Computed values

With r²SCAN, we obtain for tetragonal Mn2Co2NiPtGa2 (P-4m2, tetragonal) a magnetic moment on the manganese atom of 3.49 Bohr magnetons, a magnetic moment on the nickel atom of 0.58 Bohr magnetons, a magnetic moment on the platinum atom of 0.21 Bohr magnetons and a magnetic moment on the gallium atom of -0.06 Bohr magnetons.
Calculations on Zn2Fe3CrO8 (R-3m) with r2SCAN+U yield a magnetic moment on the iron atom of 4.01 Bohr magnetons and a magnetic moment on the chromium atom of -2.44 Bohr magnetons.
Calculations on tetragonal vanadium iron platinum nitride V2FePtN (P4/mmm, tetragonal) with r²SCAN yield a magnetic moment on the vanadium atom of -0.71 Bohr magnetons, a magnetic moment on the iron atom of 2.64 Bohr magnetons and a magnetic moment on the nitrogen atom of 0.07 Bohr magnetons.
With r2SCAN+U+rVV10, we obtain for tetragonal thallium chromium iodide Tl4CrI6 (P4/mnc, tetragonal) a magnetic moment on the chromium atom of 3.72 Bohr magnetons.
Calculations on AgB2S4O16 (P-1) with r²SCAN yield a magnetic moment on the silver atom of 0.54 Bohr magnetons.
With r2SCAN+U, we obtain for quadruple perovskite Cu3CdFe4O12 a magnetic moment on the copper atom of 0.08 Bohr magnetons.
Calculations on tetragonal Ni2Pd9Cu intermetallic (P4/mmm, tetragonal) with r²SCAN yield a magnetic moment on the nickel atom of 1.18 Bohr magnetons.
With r2SCAN+U, we obtain for trigonal lithium silver neptunium bromide LiAgNpBr6 (P-31c, trigonal) a magnetic moment on the neptunium atom of 3.00 Bohr magnetons and a magnetic moment on the bromine atom of -0.03 Bohr magnetons.
With r2SCAN+U, we obtain for rhombohedral strontium iron fluoride SrFeF6 (R-3m, rhombohedral) a magnetic moment on the iron atom of 3.52 Bohr magnetons.
With r²SCAN, we obtain for YMnAl3 (Pnma) a magnetic moment on the yttrium atom of -0.04 Bohr magnetons and a magnetic moment on the manganese atom of 3.04 Bohr magnetons.
With r²SCAN, we obtain for tetragonal Ti2CrRh intermetallic (P4/mmm, tetragonal) a magnetic moment on the titanium atom of -0.35 Bohr magnetons and a magnetic moment on the chromium atom of 1.62 Bohr magnetons.
With r2SCAN+U, we obtain for tetragonal barium nickel oxide Ba2NiO4 (I4/mmm, tetragonal) a magnetic moment on the nickel atom of 1.03 Bohr magnetons.
With r2SCAN+U, we obtain for AgFeF5 (C2/c) a magnetic moment on the silver atom of -0.54 Bohr magnetons and a magnetic moment on the iron atom of 4.01 Bohr magnetons.
Calculations on trigonal cesium lithium plutonium chloride CsLiPuCl6 (P-31c, trigonal) with r2SCAN+rVV10 yield a magnetic moment on the plutonium atom of 3.85 Bohr magnetons.
Calculations on orthorhombic GdSi3N5 (P212121, orthorhombic) with r²SCAN yield a magnetic moment on the gadolinium atom of 6.88 Bohr magnetons.
Calculations on YbPd2Si (Pnma) with r²SCAN yield a magnetic moment on the ytterbium atom of 0.36 Bohr magnetons.
Calculations on monoclinic lanthanum chromium oxide LaCrO4 (P21/c, monoclinic) with r2SCAN+U yield a magnetic moment on the chromium atom of 0.77 Bohr magnetons.
Calculations on tetragonal TaNi14In intermetallic (P4/mmm, tetragonal) with r²SCAN yield a magnetic moment on the tantalum atom of -0.10 Bohr magnetons.
Calculations on RbVP2O7 (P21/c) with r2SCAN+U yield a magnetic moment on the vanadium atom of 1.54 Bohr magnetons.
With r²SCAN, we obtain for hexagonal hafnium niobium sulfide HfNb3S6 (P6322, hexagonal) a magnetic moment on the hafnium atom of 0.27 Bohr magnetons.
Calculations on LaCeMo2O8 (I-4) with r2SCAN+U yield a magnetic moment on the cerium atom of 0.96 Bohr magnetons.
With r²SCAN, we obtain for tetragonal potassium calcium neptunium fluoride K2CaNpF8 (I-4m2, tetragonal) a magnetic moment on the neptunium atom of 2.65 Bohr magnetons.
Calculations on hexagonal Ce4NiOS6 (P63mc, hexagonal) with r²SCAN yield a magnetic moment on the nickel atom of -0.69 Bohr magnetons.
With r2SCAN+U, we obtain for tetragonal sodium iron fluoride Na2FeF6 (I4/mmm, tetragonal) a magnetic moment on the iron atom of 3.25 Bohr magnetons.